| formula | space group | method | result |
|---|---|---|---|
| AmBrCl₂ | Pm | r2SCAN+rVV10 | hole effective mass along [010] 4.5 mₑ; mh* (10° from c*) 7.0 mₑ; mh* (10° from a) 22 mₑ |
| NiMgO₃ | Pnma | r2SCAN+U | hole effective mass along [010] 1.4 mₑ; mh* along a 7.4 mₑ; hole effective mass along [001] 10 mₑ |
| SrGeP₂ | C2/c | r²SCAN | effective mass of holes normal to the (100) plane 1.2 mₑ; hole effective mass along [010] 1.4 mₑ; hole effective mass along [001] 3.3 mₑ |
| barium hafnium sulfide | P4/mbm | r²SCAN | in-plane (ab) hole effective mass 1.4 mₑ; hole effective mass along [001] 0.44 mₑ |
| CaRb₆I₈ | R3̄ | r2SCAN+rVV10 | in-plane (ab) hole effective mass 7.6 mₑ |
| Zn₂SrAs₂ | I4/mmm | r²SCAN | in-plane (ab) hole effective mass 1.4 mₑ; hole effective mass along [001] 0.11 mₑ |
| Al₂LiNaTe₄ | I4̄ | r2SCAN+rVV10 | in-plane (ab) hole effective mass 1.1 mₑ; hole effective mass along [001] 0.63 mₑ |
| C₁₀H₆I₂ | Cc | r2SCAN+rVV10 | m* of holes at 12° from the c-axis 4.8 mₑ; hole effective mass at 12° from the a* axis 8.0 mₑ; hole effective mass along [010] 16 mₑ |
| NbTiO₄ | I4₁md | r2SCAN+U | in-plane (ab) hole effective mass 3.1 mₑ |
| CrRbP₂Se₃S₄ | C2 | r2SCAN+rVV10 | hole effective mass along a direction 6° from [101] 1.2 mₑ; hole effective mass along a direction 23° from [101̄] 14 mₑ; hole effective mass along [010] 25 mₑ |
| Ga₂TeSe₂ | Cc | r2SCAN+rVV10 | mh* (14° from c*) 0.40 mₑ; mh* (14° from a) 1.2 mₑ; hole effective mass along [010] 2.6 mₑ |
| SrLiNa₂Br₅ | Cmc2₁ | r2SCAN+rVV10 | hole effective mass along [001] 1.9 mₑ; mh* along a 2.2 mₑ; hole effective mass along [010] 4.5 mₑ |
| SnTmKCl₆ | P312 | r2SCAN+rVV10 | in-plane (ab) hole effective mass 6.5 mₑ; hole effective mass along [001] 4.6 mₑ |
| La₂Ba₂Ge₄O₁₃ | C2/c | r²SCAN | hole effective mass along [010] 4.9 mₑ; mh* (5° from a) 23 mₑ |
| LiK₂Te₂ | C2/m | r2SCAN+rVV10 | hole effective mass along [010] 0.53 mₑ; hole effective mass along a direction 6° from [101̄] 4.6 mₑ; hole effective mass along a direction 11° from [101] 7.1 mₑ |
| Cd2P2O7 | P-1 | r²SCAN | hole effective mass along a direction 6° from [110] 1.7 mₑ; hole effective mass along a direction 6° from [11̄0] 3.1 mₑ; mh* (3° from c*) 14 mₑ |
| NpAcBaO₆ | P3̄1c | r²SCAN | in-plane (ab) hole effective mass 2.4 mₑ; hole effective mass along [001] 2.0 mₑ |
| C₁₈H₁₅BrF₃NO | P1 | r2SCAN+rVV10 | hole effective mass at 15° from the a* axis 2.8 mₑ; m* of holes at 15° from the c-axis 6.1 mₑ |
| Li₂K₃IO₆ | C2/m | r²SCAN | hole effective mass along a direction 11° from [101] 3.0 mₑ; mh* along [101̄] 13 mₑ; hole effective mass along [010] 37 mₑ |
| HgCa₂Tl₃F₉ | P3̄m1 | r²SCAN | in-plane (ab) hole effective mass 13 mₑ; hole effective mass along [001] 19 mₑ |
| PdCl₅ | P1̄ | r2SCAN+rVV10 | mh* (13° from a) 0.83 mₑ; m* of holes at 15° from the c-axis 4.3 mₑ; hole effective mass mh* at 5° from the b* axis 8.3 mₑ |
| SrK₄P₂S₈ | Ibam | r2SCAN+rVV10 | hole effective mass along [001] 2.0 mₑ; hole effective mass along [010] 3.7 mₑ; mh* along a 5.4 mₑ |
| FrIBr₂ | R3̄m | r2SCAN+rVV10 | in-plane (ab) hole effective mass 2.3 mₑ; hole effective mass along [001] 0.95 mₑ |
| DyTbS₂Cl₂ | Pmm2 | r2SCAN+rVV10 | hole effective mass along [010] 0.20 mₑ; mh* along a 1.3 mₑ |